First-principles data

Sc2SiSe (R-3m) by Meep, on r2SCAN → WGP extinction ratio at 193 nm 20.0 dB, pass-axis transmittance of the wire grid at 193 nm 28 %
Mg2TaN3 (Cmc21) by r2SCAN shifted to the HSE06 gap → long-wavelength refractive index 2.21, high-frequency dielectric constant 4.87, real part of the complex refractive index at 589 nm 2.28, long-wavelength refractive-index anisotropy 0.077, 589 nm birefringence 0.083, constringence 26
Si2TeS (P21/m) by HSE06 (remark: without spin-orbit coupling) → calculated band gap Eg 0.00 eV
CaMn2As2 (P-3m1), evaluated at temperature T = 300 K by r2SCAN → heat-carrier mean free path (median) 28 nm, median velocity of the phonons responsible for heat conduction 2.4 km s⁻¹, τ_median of heat-conducting phonons 11 ps
CaCo2F6 (P-31m), (10-10) slab, terminated by a half layer of CaF2 over CoF2, from the bulk band edges by HSE06 → surface ionization energy 6.73 eV
PtP2(110) grown on InSb(110) by r2SCAN+rVV10 → ideal work of separation 1.25 J m⁻², minimum distance across the interface d_min 2.53 angstrom, interfacial dipole energy 0.96 eV
LaBiRu2O6 (R3), Ge substituting for Bi, 1 in 4 by HSE06 (remark: doubtful: the cells may be in different spin or electronic states, so their differences needn't come from the stated change) → density of states within about 0.4 eV of the Fermi energy 0.275 states/eV per atom
Ti3V2Mo3 (Immm) by r2SCAN → real part of the dielectric function at 633 nm -1.7, dielectric loss factor ε″ at 633 nm wavelength 27
LaIrAl3 (I4mm), (100) slab, d_slab = 10.7 Å by BLYP → density of states within about 0.2 eV of the Fermi energy 0.749 states/eV per atom
calcium gallium sulfide (Cccm) by r2SCAN → unsigned quadrupole coupling constant (QCC) of Ga 15.3 MHz, highest ν_NQR(Ga) 7.93 MHz
Ag3Au2Sn (Fddd), (012) slab by PBEsol → γ_surf 0.91 J m⁻²
MoSBr (F-43m), (210) slab by r2SCAN → γ_surf 0.52 J m⁻²
MnPtCoNi5 (P4/mmm) by r2SCAN → density of states within about 0.2 eV of the Fermi energy 0.922 states/eV per atom, spin polarization ratio near the Fermi energy -66.63 %, maximum atom-resolved spin moment 3.662 μB
SmBi2O4I (P4/mmm) by r2SCAN shifted to the HSE06 gap → index of refraction at 589 nm for light polarized perpendicular to the c-axis 2.63, refractive index nc at 589 nm 2.47
Li2AgAsO4 (I-42m) by r2SCAN → O 2p orbital occupancy per atom 5.1, occupied O 2p band centre relative to the VBM -3.58 eV
KCu2InCl6 (R-3) by r2SCAN+rVV10 → CBM effective mass 0.58 m_e